Calculated properties

[r²SCAN+rVV10] Ge3Sb2O9 [P6_3/m]: energy gain upon hole self-trapping = 0.10 eV, depth of the in-gap state of the self-trapped hole = 0.78 eV